crystal, space group, theory, result
Ru2MgGe2, "I4/mmm, #139", PBEsol+DMFT, Sommerfeld coefficient 2.475 mJ/(mol K²)
SnZnCa, "P6_3mc, #186", r2SCAN, S_vib at 50 K 13.5 J/(mol K); S_vib at 100 K 42.3 J/(mol K); S_vib at 200 K 85.5 J/(mol K); S_vib at 298 K 113.7 J/(mol K); S_vib at 600 K 165.0 J/(mol K); S_vib at 1000 K 202.8 J/(mol K)
Ga4Ir2CoSc, "R-3m, #166", r2SCAN, E_hull 104 meV/atom; E_coh 4.79 eV atom⁻¹; DOS(EF) 0.48 per eV per atom; bare electronic specific heat coefficient γ 9.12 mJ/(mol K²); ρ 10.67 g/cm³; formation enthalpy with spin-orbit coupling -0.488 eV atom⁻¹
IrCrZr2, "Cmmm, #65", PBEsol+DMFT, Sommerfeld coefficient 13.568 mJ/(mol K²)
Nb10C7, "C2/m, #12", "r2SCAN, quasi-harmonic to first order, at constant pressure, with the electrons' part, if any", heat capacity at constant pressure at 300 K (r2SCAN) 330 J/(mol K)
La3Pd3Si, C2/m, r2SCAN, E_hull 59 meV/atom; E_coh 4.96 eV atom⁻¹; DOS(EF) 0.67 per eV per atom; bare electronic specific heat coefficient γ 10.99 mJ/(mol K²); ρ 7.51 g/cm³
IrNi2ZnO6, "R3, #146", r2SCAN+U, heat capacity at 50 K and constant volume 24 J/(mol K); heat capacity at 100 K and constant volume 72 J/(mol K); heat capacity at 200 K and constant volume 150 J/(mol K); heat capacity at 298 K and constant volume 191 J/(mol K); heat capacity at 600 K and constant volume 232 J/(mol K); heat capacity at 1000 K and constant volume 243 J/(mol K)
Pt12Mg3Sb, "P4/mmm, #123", r2SCAN, E_hull 20 meV/atom; E_coh 5.27 eV atom⁻¹; DOS(EF) 0.74 per eV per atom; bare electronic specific heat coefficient γ 27.8 mJ/(mol K²); ρ 16.98 g/cm³; formation enthalpy with spin-orbit coupling -0.497 eV atom⁻¹